{"formula": "TiNBr/CdI2 vdW heterojunction", "xc": "r2SCAN+rVV10 with HSE06 band edges", "remark": "this method failed a lab check: barrier for holes", "VBM of CdI2 relative to TiNBr [eV]": 0.297}
{"formula": "GeVO4", "sg": "I-4", "xc": "r2SCAN+SOC", "μ₀M_spin [T]": 0.11}
{"formula": "InZr4GeN2", "sg": "P-6m2", "xc": "r²SCAN", "modulus of the germanium nuclear quadrupole coupling e²Qq/h [MHz]": 85.7, "highest nuclear quadrupole resonance frequency of germanium [MHz]": 14.3, "Vzz(N) [×10²¹ V/m²]": -0.14, "ηQ(N)": 0.00, "modulus of the nitrogen nuclear quadrupole coupling e²Qq/h [MHz]": 0.067, "highest nuclear quadrupole resonance frequency of nitrogen [MHz]": 0.050}
{"formula": "SnSrBr4", "sg": "P2/m", "xc": "r2SCAN+rVV10", "Sn 5s electron count per atom (filled states)": 2.0, "occupied Sn 5s band centre relative to the VBM [eV]": -4.91, "Sn 5p electron count per atom (filled states)": 1.4, "Br 4p electron count per atom (filled states)": 5.5, "occupied Br 4p band centre relative to the VBM [eV]": -2.22}
{"formula": "hexagonal MoTe2(0001) contacted by tetragonal NbRu(101)", "xc": "r2SCAN+rVV10 with HSE06 band edges", "remark": "this method failed a lab check: a barrier's change between two metals on one substrate", "Schottky barrier height for electrons [eV]": 0.37, "Schottky barrier height for holes [eV]": 0.83}
{"formula": "Ca2LaMg2In2", "sg": "R-3m", "xc": "r²SCAN", "unscreened Drude plasma frequency ħω_p [eV]": 2.44, "lowest bare plasma energy over all polarisations [eV]": 2.08, "lowest bulk plasmon energy [eV]": 10.74, "solar absorptance at zero transmittance [%]": 47, "daylight transmittance of a 10 nm film [%]": 28, "width of the photon-energy range with hyperbolic dispersion [eV]": 0.00}
{"formula": "Sb4Se3S3", "sg": "Pmc21", "case": "Se vacancy, site 2a at 0 0.05 0.69", "xc": "HSE06", "remark": "further charges may be stable", "(+2/0) transition level above the valence band [eV]": 1.09, "(+2/0) transition level below the conduction band [eV]": 0.40}
{"formula": "CuRhZrSc", "sg": "F-43m", "xc": "r²SCAN", "lowest ω_opt(Γ) (< 0 if imaginary) [1/cm]": 80.71}
{"formula": "InLuSb2O8", "sg": "Cm", "xc": "LC-ωPBE", "computed bandgap [eV]": 9.00}
{"formula": "ZnC2O4", "sg": "P21/c", "case": "electrons", "xc": "HSE06+SOC", "maximum power factor divided by relaxation time at 300 K [×10¹⁰ W/(m K² s)]": 23, "maximum power factor divided by relaxation time at 600 K [×10¹⁰ W/(m K² s)]": 36, "maximum power factor divided by relaxation time at 900 K [×10¹⁰ W/(m K² s)]": 40}
{"formula": "C12H14Cl2", "sg": "P21/c", "xc": "r2SCAN+rVV10", "mh* (18° from a) [m0]": 3.7, "hole eff. mass (b direction) [m0]": 6.0, "hole effective mass at 18° from the c* axis [m0]": 8.5}
{"formula": "RbSb", "sg": "P212121", "xc": "AMSET without the carriers' screening of phonons (r2SCAN's bands fitted to HSE06's, with spin-orbit coupling)", "fraction of hole scattering due to polar phonons in the pure crystal at 600 K [%]": 96, "best-to-worst-axis S²σ ratio at 600 K from AMSET, at the hole concentration that maximises the best-axis S²σ": 16.7, "AMSET best-axis power factor S²σ at optimal hole doping at 600 K [μW/(cm K²)]": 11.5, "AMSET electrical conductivity at 600 K for a hole concentration of 10¹⁹ cm⁻³ [S/cm]": 4, "AMSET carrier mobility at a p-type doping level of 10¹⁹ cm⁻³ and T = 600 K [cm²/(V s)]": 2}
{"formula": "PdNi2Tl", "sg": "P4/mmm", "xc": "MACE-MPA-0 (machine-learned potential)", "lowest ω_opt(Γ) (< 0 if imaginary) [1/cm]": 73.24}
{"formula": "hafnium zirconate (HfZrO4)", "sg": "Cmmm", "case": "Si_Zr defect", "xc": "DD-RSH-CAM", "emission FWHM at 300 K for electron capture in charge state +1 [eV]": 0.80}
{"formula": "MnTiO4", "sg": "P21/c", "case": "P_O defect (next to 1 Mn and 2 Ti), sublattice concentration 1/24", "xc": "AM05", "total magnetic moment per cell [μ_B]": 1, "largest local magnetic moment (spin contribution) [μ_B]": 3.524}
{"formula": "Pt2HfAl", "sg": "P63/mmc", "xc": "r²SCAN", "mean atomic volume [Å3/atom]": 16.9}
{"formula": "cubic zinc(II) sulfide", "xc": "BSE on r2SCAN", "S K-edge XLD [Mb]": 0.00, "energy of the first S K-edge peak below the conduction band minimum (BSE) [eV]": -1.1}
{"formula": "Ti2O3", "sg": "C2/m", "xc": "r²SCAN", "net spin moment [μB/atom]": 0.00}
{"formula": "RuNiMg4La2", "sg": "Amm2", "xc": "r²SCAN", "ρλ figure of merit along the worst transport axis [×10⁻¹⁶ Ω m²]": 30.5}
{"formula": "HfPbNa2Se4", "sg": "P2/m", "xc": "PBEsol", "ρ_calc [g cm⁻³]": 6.229, "avg. NN distance rNN [Å]": 2.799, "lattice parameter a [Å]": 7.199, "b lattice parameter [Å]": 4.001, "c [Å]": 7.274, "angle β between the conventional lattice vectors a and c [degrees]": 108.0}
{"formula": "Ga2Mo3NbC2", "sg": "P3m1", "xc": "r²SCAN", "interband ε2 at 0.5 eV": 35, "interband ε2 at 0.75 eV": 32, "interband ε2 at 1 eV": 41, "interband ε2 at 1.25 eV": 39, "interband ε2 at 1.5 eV": 22, "interband ε2 at 2 eV": 15}
{"formula": "Al2BiSe4", "sg": "P4/nnc", "case": "hole carriers", "xc": "HSE06+SOC", "thermoelectric power (TEP) at 900 K with doping of 1e+18 per cubic centimetre [μV K⁻¹]": 793, "thermoelectric power (TEP) at 900 K with doping of 1e+19 per cubic centimetre [μV K⁻¹]": 594, "thermoelectric power (TEP) at 900 K with doping of 1e+20 per cubic centimetre [μV K⁻¹]": 396, "thermoelectric power (TEP) at 900 K with doping of 1e+21 per cubic centimetre [μV K⁻¹]": 196}
{"formula": "IrNi2Sc3", "sg": "P-3m1", "xc": "r²SCAN", "D(EF) [per eV per atom]": 0.57}
{"formula": "CoLaGe", "sg": "I41md", "xc": "SevenNet-l3i5 (machine-learned potential)", "ΔHf [eV per atom]": -0.57}
{"formula": "SnGe3Si6", "sg": "I-4m2", "case": "uniaxially strained by -3% along [110], zero transverse strain", "xc": "HSE06", "computed lowest direct bandgap [eV]": 0.759, "E_strain [meV/atom]": 9.044, "uniaxial stress σ (positive in tension) [GPa]": -4.402}
{"formula": "black arsenic", "xc": "HSE06+SOC", "ni(300 K) [per cm³]": 2.5e+16, "ni(600 K) [per cm³]": 1.1e+18, "ni(900 K) [per cm³]": 5.5e+18}
{"formula": "Nb2VSnH", "sg": "Ama2", "xc": "r²SCAN", "ρ_calc [g cm⁻³]": 8.12, "signed distance to the hull of all other phases (positive above) [meV/atom]": 25, "cohesive energy (E_coh) [eV per atom]": 4.87, "DOS at EF [per eV per atom]": 0.28}
{"formula": "CaLaBiTe", "sg": "R3m", "xc": "HSE06+SOC", "ni(300 K) [per cm³]": 5.7e+17, "ni(600 K) [per cm³]": 6.8e+18, "ni(900 K) [per cm³]": 2.1e+19}
{"formula": "Ga3Zr10Sb3", "sg": "P-62m", "xc": "r²SCAN", "Zr 4d electron count per atom (filled states)": 3.1, "centre of gravity of the occupied Zr 4d states with respect to the Fermi energy [eV]": -1.77, "Ga 4s electron count per atom (filled states)": 1.2, "centre of gravity of the occupied Ga 4s states with respect to the Fermi energy [eV]": -6.50, "Ga 4p electron count per atom (filled states)": 2.5, "centre of gravity of the occupied Ga 4p states with respect to the Fermi energy [eV]": -2.03}
{"formula": "Zn2MgCuS4", "sg": "I-42m", "xc": "r²SCAN", "unscreened plasma frequency [eV]": 2.03, "RMS Fermi velocity [×10⁵ m/s]": 2.13, "ρ·λ [×10⁻¹⁶ Ω m²]": 28.1, "minimum unscreened plasma frequency [eV]": 1.92, "maximum plasma energy ħω_p [eV]": 2.22, "figure of merit ρλ along the optimal transport axis [×10⁻¹⁶ Ω m²]": 24.9}
{"formula": "orthorhombic YF3", "sg": "Pnma", "case": "interstitial F", "xc": "r2SCAN with HSE06 band edges", "number of unpaired electrons (q = +1)": 0.00, "number of unpaired electrons (q = 0)": 1, "number of unpaired electrons (q = -1)": 0.00}
{"formula": "Cu2MgSnTe4", "sg": "I-4", "case": "(001) surface, ending in half a plane of CuSn over 2 Te, from the bulk band edges", "xc": "HSE06", "E_vac − E_CBM [eV]": 4.69}